DFT results

| Formula | Space group | Method | Result |
|---|---|---|---|
| Hg2O7V2 | C2/m, No. 12 | r²SCAN | cell volume V 325.5 Å³; number of atoms in the cell 22 |
| LiCaSb | P63/mmc | r²SCAN | cell volume V (6 atoms) 148.6 Å³; volume per atom 24.76 Å³ |